{"formula": "Mg1 O2 Pb1", "sg": "Amm2", "xc": "PBE+D3(BJ)", "unit cell volume (Z = 2) [Å³]": 113.9, "volume per atom [Å³]": 14.24}
{"formula": "Ba3 N1 Na1", "sg": "P6₃/mmc", "xc": "PET-OMat-S (machine-learned potential)", "volume of the conventional unit cell [Å³]": 436.6, "number of atoms in the cell": 10}
{"formula": "As2 Nb1", "sg": "C2/m", "xc": "r²SCAN", "unit cell volume [Å³]": 218.6, "number of atoms in the cell": 12, "volume per atom [Å³]": 18.22}
{"formula": "Ti2SiGe", "sg": "Immm", "xc": "AM05", "unit cell volume [Å³]": 118.4, "number of atoms in the cell": 8}
{"formula": "InSi2TaO8", "sg": "I-4m2", "xc": "GGA-PBE", "volume of the conventional unit cell [Å³]": 262.9, "number of atoms in the cell": 24}
{"formula": "ordered Zr₀.₅Ti₀.₅V₂", "sg": "F4̄3m", "xc": "AM05", "unit cell volume [Å³]": 364.3, "number of atoms in the cell": 24, "volume per atom [Å³]": 15.18}
{"formula": "As2 Ge1 S2 Te2", "sg": "Imm2", "xc": "GGA-PBEsol", "volume of the conventional unit cell (14 atoms) [Å³]": 335.2, "volume per atom [Å³]": 23.94}
{"formula": "Mo3 Ta2", "sg": "Fmmm", "xc": "MACE-MPA-0 (machine-learned potential)", "cell volume V [Å³]": 334.3, "number of atoms in the cell": 20, "volume per atom [Å³]": 16.72}
{"formula": "hexagonal Na₃Bi", "sg": "P6₃/mmc", "xc": "GGA-PBE", "unit cell volume [Å³]": 254.7, "number of formula units Z": 2, "volume per atom [Å³]": 31.83}
{"formula": "O2 Zr1", "sg": "Pbcn", "xc": "rigid-ion Morse (force field)", "unit cell volume (Z = 12) [Å³]": 458.5}
{"formula": "Co2FeSi", "sg": "Fm-3m", "xc": "r²SCAN", "cell volume [Å³]": 176.0, "number of formula units Z": 4}
{"formula": "Nb4 Pt1", "sg": "R3̄m", "xc": "HSE", "volume of the conventional unit cell (hexagonal axes) [Å³]": 256.7, "number of atoms in the cell": 15, "volume per atom [Å³]": 17.12}
{"formula": "Au1 Sn2 Te3", "sg": "Immm", "xc": "PET-OMat-S (machine-learned potential)", "unit cell volume (Z = 2) [Å³]": 351.8}
{"formula": "Al2 Bi1 Na1 O6", "sg": "R3", "xc": "r²SCAN", "unit cell volume (hexagonal axes) [Å³]": 312.4, "number of atoms in the cell": 30}
{"formula": "C5 Si4 Sn1", "sg": "R3m", "xc": "PET-OMat-S (machine-learned potential)", "unit-cell volume (hexagonal axes) [Å³]": 348.2, "number of formula units Z": 3}
{"formula": "Ni5AuAg2", "sg": "Fmm2", "xc": "GGA-PBEsol", "unit cell volume [Å³]": 409.6, "number of formula units Z": 4}
{"formula": "Au3 Cs1 S2", "sg": "P3̄m1", "xc": "WC", "volume of the unit cell [Å³]": 161.7, "number of formula units Z": 1}
{"formula": "Pd3 Te2", "sg": "R32", "xc": "r²SCAN", "unit cell volume (hexagonal axes, Z = 3) [Å³]": 323.0, "volume per atom [Å³]": 21.53}
{"formula": "Cr1 Ge3 Li1 O8", "sg": "Pc", "xc": "PBE+U", "cell volume [Å³]": 351.0, "number of atoms in the cell": 26}
{"formula": "C₉H₈INO₂S", "sg": "P1̄", "xc": "HSE06+D3(BJ)", "conventional cell volume (Z = 2) [Å³]": 531.3}
{"formula": "Sr3YFeN4", "sg": "P21", "xc": "r²SCAN", "conventional cell volume (72 atoms) [Å³]": 1301}
{"formula": "Be1 Cd1 Hg1 S3", "sg": "P3m1", "xc": "HSE", "volume of the conventional unit cell (Z = 1) [Å³]": 130.5}
{"formula": "beta-GaN", "xc": "PBE+rVV10L", "unit cell volume (Z = 4) [Å³]": 93.25}
{"formula": "YAlO3", "sg": "R-3c", "xc": "GGA-PBE", "unit cell volume (hexagonal axes) [Å³]": 311.9, "number of atoms in the cell": 30}